Calculated properties

Q: What does r²SCAN with spin–orbit coupling give for Cs2KRh(CN)6 in P21/c?
A: The r2SCAN+SOC band gap is 5.77 eV.

Task: estimate the r²SCAN with spin–orbit coupling result for TlPdPaSe3 in Cmcm.
Answer: r2SCAN+SOC band gap 0.45 eV